Simulation summary

Within DFT (r2SCAN), V9Os3Ir2B22 in P-6m2, No. 187 is found to have a shear modulus of 211 GPa and a Young's modulus of 513 GPa. Ta2FeNiSn2 in I-42d, No. 122 was studied in DFT (r2SCAN), where its shear modulus equals 91.6 GPa, its Young's modulus equals 234 GPa, its Poisson ratio equals 0.28, its density equals 11.3 g/cm³, its hydrostatic bulk modulus equals 174 GPa and its universal anisotropy index equals 0.11.